Simulation summary

Formula, Symmetry, Theory, Remark, Result
RbGeCl3, "Amm2, no. 38", DFT-PBEsol, -, unit cell volume 553.1 Å³; number of atoms in the cell 20; volume per atom 27.66 Å³
AgEuCl4, "I41/a, no. 88", r2SCAN+rVV10, -, unit cell volume (24 atoms) 598.8 Å³
GaCuPtIr, "F-43m, no. 216", PET-OMAD-S (machine-learned potential), -, unit cell volume (Z = 4) 214.4 Å³; volume per atom 13.40 Å³
Pd3Ga3Nb2, "C222, no. 21", DFT (r2SCAN), -, unit cell volume 249.7 Å³; number of formula units Z 2; volume per atom 15.61 Å³
Ta2ZnO6, "P42/mnm, no. 136", DFT (LDA), -, unit cell volume 200.2 Å³; number of atoms in the cell 18
TiZnBi2O6, "P4mm, no. 99", HSE06+D3, -, unit cell volume 129.8 Å³; number of formula units Z 1
Co12TaTi3, "R-3m, no. 166", MACE-MPA-0 (machine-learned potential), -, "unit cell volume (hexagonal axes, Z = 3) 567.6 Å³"
Co13Ca3B2, "P6/mmm, no. 191", DFT-PBE, -, unit cell volume (18 atoms) 234.7 Å³
Al4Cu, "R-3m, no. 166", DFT (LDA), -, "unit cell volume (hexagonal axes, Z = 3) 218.4 Å³; volume per atom 14.56 Å³"
PtCo6Rh, "P-6m2, no. 187", vdW-DF2, -, unit cell volume (8 atoms) 103.6 Å³
MnTiB3, "Cmcm, no. 63", DFT (r2SCAN), -, unit cell volume (20 atoms) 170.2 Å³
PdBaTe, "I41md, no. 109", DFT (r2SCAN), -, unit cell volume 355.2 Å³; number of formula units Z 4; volume per atom 29.60 Å³
CaCd2P2, P-3m1, SevenNet-l3i5 (machine-learned potential), -, unit cell volume (Z = 1) 114.4 Å³; volume per atom 22.88 Å³
Ta2Nb3N5, "Cm, no. 8", DFT (r2SCAN), -, unit cell volume 216.9 Å³; number of formula units Z 2
CsSbN, "C2/m, no. 12", hybrid DFT (HSE06), doubtful: it relaxed to a cell whose proportions differ from the given one's by over 8%, unit cell volume 490.5 Å³; number of formula units Z 4
ScGe2, "Cmcm, no. 63", HSEsol, -, unit cell volume 212.8 Å³; number of atoms in the cell 12